{"compound": "Cr2GeC MAX phase", "method": "rev-vdW-DF2", "volume of the unit cell (8 atoms) [Å³]": 88.88}